DFT results

Q: What does r2SCAN with HSE06 band edges give for a phosphorus-on-silicon substitution in HP3-SiS₂?
A: The E(0/+) - E_VBM is 2.66 eV, the E_CBM - E(0/+) is 1.55 eV, the E(-/0) - E_VBM is 2.69 eV and the E_CBM - E(-/0) is 1.51 eV.

Task: estimate the HSE06 result for Ti₃Cu₂ [I4/mmm].
Answer: elastic modulus C33 147.7 GPa, elastic modulus C44 83.35 GPa, ν_H 0.330, isotropic aggregate V_P 5.756 km s⁻¹, transverse acoustic velocity v_T in polycrystalline form 2.902 km s⁻¹ and θ_D^el 393.8 K
In the lab, Cu0.4Ti0.6 (alloy, amorphous) shows a Debye temperature of 306 K (calorimetric, melt-spun ribbon, from low-temperature T^3 term, pulse calorimetry).

Q: What does r²SCAN give for Cr2Ru3Rh3Zn4 [Pmmm] (1 + 1 superlattice)?
A: The density of states N(E) averaged over approximately E_F ± 0.4 eV is 0.740 states/eV per atom, the degree of spin polarisation around E_F is 29.56 % and the highest spin magnetic moment among all atomic sites is 2.151 μ_B.

Q: What does r²SCAN give for LuTiNO₂ [I2₁2₁2₁]?
A: The cell volume per atom is 11.2 Å3/atom.

Q: What does r2SCAN+U+rVV10 give for Bi₂Cu₃O₆ [R3̄m]?
A: The volumetric mass density is 7.15 g cm⁻³ and the energy relative to competing phases is 137 meV atom⁻¹.

Task: estimate the HSEsol result for fluorite-type LaH₂ [Fm3̄m].
Answer: length of lattice vector a 5.611 angstrom
Measurements on it find a = 5.67 Å (β (fluorite), 300 K).

Q: What does r²SCAN give for Zr₃GeP [Cmcm]?
A: The imaginary dielectric function ε_2 (interband only) at 3 eV is 14 and the imaginary dielectric function ε_2 (interband only) at 5 eV is 8.8.

Task: estimate the r2SCAN+rVV10 with HSE06 band edges result for Cl vacancy in Ca3AsCl3 [Pm-3m] (in the growth that favours it most).
Answer: charge-state +1 formation energy (E_F at the VB maximum) -0.80 eV, charge-state 0 formation energy (E_F at the VB maximum) 0.77 eV and charge-state -1 formation energy (E_F at the VB maximum) 3.54 eV

Q: What does r²SCAN give for NiB on β-Ga2O3(100)?
A: The γ_int is 1.83 J m-2.

Q: What does PBEsol give for ordered CaGe₂Se₁.₅S₁.₅ [P2/m]?
A: The bulk modulus B_0 is 64 GPa.

Q: What does r2SCAN+rVV10 give for Cs2PuO2Br4 [C2/m]?
A: The cell volume per atom is 31.9 Å3/atom.

Task: estimate the r2SCAN+rVV10 result for (NH₄)₂Cu₃(PO₃F)₄ [P2₁/c].
Answer: bulk/shear modulus ratio 2.09, v_l 4.73 km s⁻¹, shear wave velocity 2.56 km s⁻¹, Debye velocity 2.85 km s⁻¹, θ_Debye 395 K and amorphous limit of the lattice thermal conductivity 1.2 W m⁻¹ K⁻¹

Task: estimate the r²SCAN result for a small hole polaron in Mg₃BN₃ [P4/mmm].
Answer: self-trapping energy 0.22 eV, energy level above the valence band maximum 0.72 eV and lattice deformation energy 0.50 eV

Task: estimate the r²SCAN result for Ag₄HgSi₂S₇ [Cc].
Answer: E(VB) − E(VB−1) 0.23 eV

Q: What does PBEsol give for Pt₅Ag₄ [I4/mmm]?
A: The density of states N(E) averaged over approximately E_F ± 0.2 eV is 0.646 states/eV per atom.

Q: What does r2SCAN+rVV10 give for Th₂N₂Te [I4/mmm]?
A: The volumetric mass density is 9.42 g cm⁻³, the energy relative to competing phases is -360 meV atom⁻¹ and the crystal binding energy relative to isolated atoms is 7.08 eV per atom.
When it is measured, the density is 9.44 g/cm³ (U2N2Sb type, X-ray density, X-ray diffraction).

Task: estimate the r²SCAN result for Ca₃Ni₂ [R3̄].
Answer: ΔH_f -0.02 eV per atom

Task: estimate the r2SCAN shifted to the HSE06 gap result for KAmO₂(CO₃) [P6₃/mmc].
Answer: RI (long-wavelength limit) 1.80, electronic contribution to the dielectric constant 3.24, 589 nm refractive index 1.88, long-wavelength Δn 0.213, birefringence value (Δn) at λ = 589 nm 0.178 and absorption threshold for vertical transitions at α = 1 μm⁻¹ 2.56 eV

Task: estimate the r²SCAN result for double perovskite Ca₂LuNbO₆.
Answer: root-mean-square displacement of Ca along one axis at 0 K 0.049 angstrom, root-mean-square displacement of Lu along one axis at 0 K 0.029 angstrom, root-mean-square displacement of Nb along one axis at 0 K 0.031 angstrom and root-mean-square displacement of O along one axis at 0 K 0.058 angstrom

Task: estimate the r²SCAN result for Pd₂Ag₃Au [P3̄m1].
Answer: optical reflectivity R at 450 nm 56 %, optical reflectivity R at 550 nm 66 %, optical reflectivity R at 633 nm 68 % and optical reflectivity R at 650 nm 68 %

Task: estimate the r2SCAN+rVV10 result for CaLaCo [C2/m].
Answer: absolute value of the nuclear quadrupole coupling constant of lanthanum 41.3 MHz, frequency of the uppermost La NQR line 8.47 MHz, electric field gradient V_zz at Co -4.56 ×10²¹ V/m², quadrupole asymmetry parameter for cobalt 0.21, absolute value of the nuclear quadrupole coupling constant of cobalt 46.3 MHz and frequency of the uppermost Co NQR line 9.88 MHz

Q: What does r²SCAN give for KCN [R3m]?
A: The bulk modulus B_0 is 21 GPa.
Experiment gives KCN (cubic, Fm-3m) a bulk modulus of 14.3 GPa (single crystal, 298 K, derived from single-crystal elastic constants).

Task: estimate the optB86b-vdW result for SeI₃ [C2/m].
Answer: volumetric mass density 4.81 g cm⁻³ and energy relative to competing phases -2 meV atom⁻¹

Task: estimate the r2SCAN+rVV10 result for amorphous Si58Ca16Ti15Al11 oxide (remark: a learned potential made the glass).
Answer: specific mass 2.72 g cm⁻³

Q: What does r2SCAN+U give for Sr3Fe2O5Cl2 [I4/mmm]?
A: The n-type DOS effective mass is 33 m_e, the electron effective density of states (Nc) at 300 K is 4.7e+21 cm^-3, the spacing of the two lowest conduction bands in the spin channel of the CBM is 0.00 eV, the m_h* is 1.0 m_e, the hole density-of-states effective mass is 4.3 m_e and the N_V (300 K) is 2.3e+20 cm^-3.

Q: What does r2SCAN+rVV10 give for cubic neodymium monoselenide (100) deposited on ReO3-type scandium fluoride (100)?
A: The minimum interfacial distance is 2.37 angstrom and the interfacial dipole is -1.03 eV.

Q: What does r2SCAN+rVV10 give for Ba3Au4Bi2 [C2/m]?
A: The real part of the dielectric constant at a wavelength of 633 nm is 8.2 and the ε″(633 nm) is 16.

Task: estimate the r²SCAN result for the complex formed by a tellurium-on-phosphorus substitution and hydrogen at an interstitial site in GaP (remark: Te_P–H_i(+2) is lower with its parts further apart).
Answer: metastable E(+/2+) - E_VBM 0.82 eV

Task: estimate the r²SCAN result for MgSi [Cmcm].
Answer: average Bader charge of Mg 1.57 e and average Bader charge of Si -1.57 e

Q: What does r2SCAN+rVV10 shifted to the HSE06 gap give for LaAgTe₂ [Amm2]?
A: The RI at 589 nm (along a) is 3.63, the n (E ∥ b, λ = 589 nm) is 3.61 and the refractive index at 589 nm for light polarized along c is 3.42.

Task: estimate the r2SCAN+rVV10 result for YScAsTe [R3m].
Answer: ΔH_f -1.61 eV per atom

Q: What does r²SCAN give for ScZrAu [Pnma]?
A: The unscreened intraband plasma energy is 1.14 eV, the lowest bare plasma energy over all polarisations is 0.99 eV, the lowest bulk plasmon energy is 4.99 eV, the width of the transparency window above the plasmon is 0.00 eV, the fraction of incident sunlight absorbed by an opaque specimen is 46 % and the T_vis of a 10 nm film is 27 %.